Simulation summary

Q: What does r²SCAN give for Y2Al2Sn (Cmmm)?
A: The absorption of a small sphere in water (400 to 700 nm) is 12 μm²/μm³ and the absorption of a small sphere in water (700 to 1350 nm) is 4.0 μm²/μm³.

Q: What does r²SCAN give for Mg5In6 (C2/m)?
A: The absorption of a small sphere in water (400 to 700 nm) is 6.0 μm²/μm³ and the absorption of a small sphere in water (700 to 1350 nm) is 1.6 μm²/μm³.